Computed values

* Mg2SnGeP4 (space group I-4): r²SCAN with spin–orbit coupling spin-orbit splitting energy Δ0 of the valence band 0.072 eV, valence-band spin splitting Δv 0.00 meV, conduction-band spin splitting 12 meV